Calculated properties

compound & space group & theory & result \\
\hline
Hf2Zr3SSe9 & Cm & r2SCAN+D3(BJ) & cell volume (30 atoms) 752.7 Å³ \\
LiGaS$_{2}$ & Pmmm & GGA-PBE & cell volume 89.86 Å³; number of atoms in the cell 4 \\
ScVSb & I4/mmm & PET-MAD-S 1.6 (machine-learned potential) & cell volume (12 atoms) 235.6 Å³ \\
Sn6Pb2TeSe7 & I4/mmm & r²SCAN & cell volume (32 atoms) 916.2 Å³ \\